Calculated properties

Ag4SrP2 in R-3m was studied in DFT-r2SCAN, where its conventional cell volume (hexagonal axes) equals 417.2 Å³ and its number of formula units Z equals 3.
InAl₂As₂P in Pm was studied in PBEsol+D3, where its unit cell volume equals 279.2 Å³, its number of atoms in the cell equals 12 and its volume per atom equals 23.27 Å³.
Within DFT-PBE, Ti₂PdNiSi₂ in P2₁/m is found to have a volume of the unit cell of 169.0 Å³ and a number of formula units Z of 2.
LaRh₆P₄ in P-6m2 was studied in DFT-r2SCAN, where its volume of the conventional unit cell equals 160.1 Å³ and its number of formula units Z equals 1.
Ag2Cr3Hf4Si3O24 in P1 was studied in DFT-r2SCAN, where its cell volume V (Z = 2) equals 1115 Å³ and its volume per atom equals 15.48 Å³.
Within DFT-r2SCAN, Mn₂ZnGa in Fm-3m is found to have a unit cell volume of 227.0 Å³ and a number of formula units Z of 4.
CaMg₈Hg₈Zn₁₅Se₃₂ in P-4 was studied in HSEsol, where its volume of the conventional unit cell equals 1601 Å³ and its number of formula units Z equals 1.
Within DFT-r2SCAN, In₃As₂Sb in Cm is found to have a unit cell volume of 735.9 Å³ and a number of formula units Z of 4.
Within DFT-r2SCAN, rock-salt LiBr in Fm-3m is found to have a unit cell volume (Z = 4) of 162.5 Å³.
Within DFT-r2SCAN, Ga₂BP₃ in P3m1 is found to have a cell volume V of 104.0 Å³ and a number of atoms in the cell of 6.
rutile (TiO₂) was studied in HSE06+D3, where its unit cell volume equals 60.60 Å³ and its number of formula units Z equals 2.
Within DFT-r2SCAN, La₅IrIn₂ in Pbam is found to have a cell volume V (16 atoms) of 518.1 Å³.
Ta₄VC₅ in R-3m was studied in DFT-PBE, where its volume of the conventional unit cell (hexagonal axes, 30 atoms) equals 324.6 Å³.
Within DFT (LDA), As₂SiO₅ in Cmc2₁ is found to have a unit cell volume (Z = 4) of 382.7 Å³.
Within r²SCAN+rVV10, Au₂RuO₅ in P2₁/c is found to have a volume of the unit cell of 383.7 Å³ and a number of atoms in the cell of 32.
Within DFT-r2SCAN, Hf5ZrO2 in C2 is found to have a volume of the conventional unit cell of 274.3 Å³ and a number of atoms in the cell of 16.
Within DFT-r2SCAN, BaAc₄NiS₄ in Pmmn is found to have a volume of the unit cell of 1151 Å³, a number of atoms in the cell of 40 and a volume per atom of 28.78 Å³.
Within DFT-r2SCAN, CoTl₈O in R-3m is found to have a volume of the unit cell (hexagonal axes, Z = 6) of 1550 Å³.
Mg₆ZnBi in Amm2 was studied in DFT-r2SCAN, where its unit cell volume equals 357.3 Å³ and its number of formula units Z equals 2.
NiAl3Ge3 in P-3m1 was studied in DFT-PBEsol, where its unit-cell volume equals 1332 Å³ and its number of formula units Z equals 10.
Within MACE-MPA-0 (machine-learned potential), CaCu₃Si₄O₁₂ in Im-3 is found to have a cell volume of 349.8 Å³ and a number of atoms in the cell of 40.
Within r²SCAN+SOC, Ti2V2Si4As3P in I4mm is found to have a unit cell volume of 353.2 Å³, a number of atoms in the cell of 24 and a volume per atom of 14.71 Å³.
Sc2Sb2SeS5 in Pm was studied in HSE06+D3, where its cell volume V (10 atoms) equals 239.9 Å³.
Within rev-vdW-DF2, TiMo₃S₈ in P-6m2 is found to have a unit-cell volume of 219.8 Å³, a number of formula units Z of 1 and a volume per atom of 18.32 Å³.
Within DFT-HSE06, CdGaNO in Pca21 is found to have a volume of the conventional unit cell (Z = 4) of 214.8 Å³.
Within DFT-PBE, Mn₃Pt₉B₅ in Amm2 is found to have a cell volume V (Z = 2) of 438.9 Å³ and a volume per atom of 12.91 Å³.
Rb6CuF12 in R-3 was studied in DFT-r2SCAN, where its unit cell volume (hexagonal axes, Z = 3) equals 1175 Å³.
Within DFT-PBEsol, Cs2RbAgF6 in Fm-3m is found to have a volume of the unit cell of 815.8 Å³ and a number of formula units Z of 4.
Within r²SCAN+rVV10, K₂RaSnTe₄ in I-42m is found to have a volume of the unit cell of 604.3 Å³, a number of formula units Z of 2 and a volume per atom of 37.77 Å³.
CsSbF₆ in R-3 was studied in r²SCAN+rVV10, where its unit-cell volume (hexagonal axes, 24 atoms) equals 410.9 Å³.
K₃Lu₃SeS₅ in P31m was studied in DFT-PBEsol, where its unit cell volume equals 297.6 Å³ and its number of formula units Z equals 1.
Within PET-OMat-S (machine-learned potential), delta3-MoN is found to have a volume of the unit cell (Z = 8) of 161.8 Å³.